Calculated properties

compound  symmetry  theory  result
trigonal Hf2Mn4Al3  P-3m1  GGA-PBEsol  volume of the conventional unit cell (9 atoms) 124.5 Å³
V8Pd  I4/mmm  BEEF-vdW  volume of the conventional unit cell (Z = 2) 245.8 Å³
orthorhombic Co3Ni2Be4P  Cmmm  r²SCAN  volume of the conventional unit cell (Z = 2) 177.2 Å³
TlBiO2I  P4/mmm  r²SCAN+rVV10  volume of the conventional unit cell 215.2 Å³; number of formula units Z 2
Ti10Zn8AlGa  I4/mmm  PET-MAD-S 1.6 (machine-learned potential)  volume of the conventional unit cell 611.2 Å³; number of atoms in the cell 40
rhombohedral Sc3Ni2  R-3  r²SCAN+rVV10  volume of the conventional unit cell (hexagonal axes) 802.8 Å³; number of formula units Z 9
tetragonal MgY2Sc  P4/mmm  PET-MAD-S 1.6 (machine-learned potential)  volume of the conventional unit cell (4 atoms) 114.5 Å³
tetragonal Ag4TeSe5  I4/m  LAK  volume of the conventional unit cell 480.0 Å³; number of atoms in the cell 20